According to DFT (r2SCAN), FePtMn2Co2Ni2 (Amm2) (superlattice with 1/1 periodicity) (remark: doubtful: it includes the strain energy of another functional's geometry) has an energy of formation of -0.08 eV/atom. At the hybrid DFT (HSE06) level, Mg3NbSbO8 (R3m) shows an energy of formation of -2.40 eV/atom. According to DFT (r2SCAN), Tl2Mn3S6 (C2/m) has an energy of formation of -0.75 eV/atom. At the r²SCAN+U level, MnCr(PO4)2 (P1) shows an energy of formation of -2.33 eV/atom. According to MS0, Hg3S2Se (P6_3mc) has an energy of formation of -0.16 eV/atom. At the DFT (r2SCAN) level, Fe13Ga9 (C2/m) shows an energy of formation of -0.10 eV/atom. According to DFT (r2SCAN), CaFe3NiP12 (R-3) has an energy of formation of -0.53 eV/atom. At the DFT (r2SCAN) level, LaRuGe2Si (I4mm) shows an energy of formation of -0.66 eV/atom. According to optB88-vdW, ordered Cd0.2Hg0.8Se0.6Te0.4 (Imm2) has an energy of formation of -0.26 eV/atom. At the DFT (r2SCAN) level, AgMnPtO6 (C2/c) shows an energy of formation of -0.81 eV/atom. At the DFT (r2SCAN) level, Cd2La3In (P4/mmm) shows an energy of formation of -0.46 eV/atom. At the DFT (r2SCAN) level, ZrSnO4 (P2/c) shows an energy of formation of -2.77 eV/atom.